Simulation summary

| Crystal | Symmetry | Method | Remark | Total spin moment per formula unit [μB] |
|---|---|---|---|---|
| ScTc$_4$Ge$_2$ | P4$_2$/mnm, tetragonal | DFT (PBEsol) | - | 0.00 |
| Y$_2$Mg$_2$Ti | I4/mmm, tetragonal | DFT (PBEsol) | the magnetic order is undecided | 0.00 |
| RuTiAl | I4mm, tetragonal | HSE12 | another spin order may be lower | 1.00 |
| Ca3Ga4O9 | Cmm2 | HSE06 hybrid DFT | - | 0.00 |
| W$_{18}$O$_{49}$ | P2/m, monoclinic | r2SCAN+U | - | 0.00 |
| Ti2NbBi | P4/mmm | r2SCAN meta-GGA | - | 0.00 |
| MgSnCoF6 | P312 | r2SCAN+rVV10 | other calculations of this phase find no net moment | 3.00 |
| V2AgO6 | P-1 | DFT (PBEsol) | other calculations of this phase find no net moment | 1.00 |
| Y$_4$BiTe$_3$ | I4/mmm, tetragonal | r2SCAN+rVV10 | - | 0.00 |
| HfZrIr2Co2In2 | P-4m2 | DFT (PBEsol) | another spin order may be lower | 2.03 |
| Ba$_3$Si$_6$O$_{12}$N$_2$ | P$\bar{3}$, trigonal | r2SCAN meta-GGA | - | 0.00 |
| Ca3RuO5 | P-1 | r2SCAN meta-GGA | the magnetic order is undecided | 2.00 |
| La$_4$GeC$_4$ | Cc, monoclinic | DFT (PBEsol) | - | 0.00 |
| ScAlO$_3$ | R$\bar{3}$, rhombohedral | r2SCAN meta-GGA | - | 0.00 |
| corundum-type Mn$_2$O$_3$ | - | DFT (PBEsol) | not the ground state | 6.19 |
| LiRhSe2 | R3m | DFT (PBEsol) | - | 0.00 |
| BaZr(BO3)2 | R-3c | HSE06 hybrid DFT | - | 0.00 |
| YMn3Ni2 | P6/mmm | PBEsol+SOC | not the ground state | 3.44 |
| LiNiSb | F$\bar{4}$3m, cubic | HSEsol | - | 0.00 |
| Ba$_3$CuZn$_3$ | Imm2, orthorhombic | r2SCAN+rVV10 | - | 0.00 |
| MnFe$_3$ | P4/mmm, tetragonal | optB88-vdW | other calculations of this phase find no net moment | 7.09 |
| ScCuAl$_2$ | Cmcm, orthorhombic | r2SCAN meta-GGA | - | 0.00 |
| LiTlSe | P4/nmm | r2SCAN+rVV10 | - | 0.00 |
| ScTiMn$_4$ | P4/mmm, tetragonal | DFT-LDA | - | 0.00 |
| Sr$_3$(OH)$_2$F$_4$ | I4/mmm, tetragonal | r2SCAN+rVV10 | - | 0.00 |
| VSeClBr | Imm2, orthorhombic | PBE+D3(BJ) | another spin order may be lower | 1.09 |
| Ta$_9$O$_{21}$(PO$_4$) | P4/n, tetragonal | r2SCAN meta-GGA | - | 0.00 |
| AgBiS$_2$ | Fd$\bar{3}$m, cubic | HSE06 hybrid DFT | - | 0.00 |
| wolframite-type ScTaO4 | P2/c | r2SCAN meta-GGA | - | 0.00 |
| Fe2Co2Si | R-3m | DFT (PBEsol) | - | 6.85 |
| Y$_2$AsTe | R$\bar{3}$m, rhombohedral | r2SCAN meta-GGA | - | 0.00 |
| PdNi4 | R-3m | DFT (PBEsol) | - | 2.86 |